LDA gives Zr₄AgAl₃ (I4/mmm) a volume of the conventional unit cell of 293.8 Å³, a number of formula units Z of 2 and a volume per atom of 18.36 Å³.
PBEsol gives Hf3ZrSe8 (P-42m) a volume of the conventional unit cell of 275.7 Å³ and a number of formula units Z of 1.
PBEsol gives ZnAlC (F-43m) a volume of the conventional unit cell of 144.0 Å³ and a number of formula units Z of 4.
vdW-DF2 predicts that chalcopyrite AuInTe₂ has a volume of the conventional unit cell of 610.5 Å³, a number of atoms in the cell of 16 and a volume per atom of 38.15 Å³.
r²SCAN+U predicts that Ac₃FeAl₂O₉ (C2/m) has a volume of the conventional unit cell (Z = 4) of 713.4 Å³ and a volume per atom of 11.89 Å³.
r²SCAN+rVV10 predicts that La₄N₂Se₃ (C2/c) has a volume of the conventional unit cell (36 atoms) of 906.8 Å³ and a volume per atom of 25.19 Å³.
r²SCAN-L gives GaAl₂BP₄ (P3m1) a volume of the conventional unit cell of 145.6 Å³, a number of formula units Z of 1 and a volume per atom of 18.20 Å³.
HSE06 gives Zr₄MoGa₃ (I4/mcm) a volume of the conventional unit cell (32 atoms) of 598.0 Å³ and a volume per atom of 18.69 Å³.